We ran vdW-DF-cx on MnP-type NiSi [Pnma] and found that its volume of the conventional unit cell is 95.60 Å³, its number of atoms in the cell is 8 and its volume per atom is 11.95 Å³.

When HgAl2Se2Te2 [C2] is calculated with r2SCAN+rVV10, the volume of the conventional unit cell is 405.0 Å³ and the number of atoms in the cell is 14.